[r2SCAN+U] triclinic CoMnO4 (P-1): cell volume (6 atoms) = 53.52 Å³